Simulation summary

YSbSe$_3$ (P2$_1$/m), Se antisite on the Sb site ($\mathrm{Se_{Sb}}$) by r2SCAN+rVV10 with HSE06 band edges => zero-phonon transition energy for hole capture by the q = -2 defect 0.80 eV, reorganization energy for hole capture by the q = -2 defect 0.52 eV, mean phonon energy ħω for hole capture at q = -2 5 meV, Huang–Rhys factor (lower bound) for hole capture in the -2 charge state 112.5, classical activation barrier to radiationless hole capture at a centre of charge -2 0.04 eV
MgFeP (magnesium iron phosphide) (Pnma) by DFT-r2SCAN => worst-axis ρ$_{0λ}$ 26.3 ×10⁻¹⁶ Ω m²
ZrTiTe (zirconium titanium telluride) (Pnma) by DFT-r2SCAN => bulk modulus B 125 GPa
disodium hexasulfide (NaS$_3$) (P2$_1$/c) by DFT-HSE06 => theoretical direct gap E$_g$^dir 1.38 eV, theoretical fundamental gap including spin–orbit effects 1.38 eV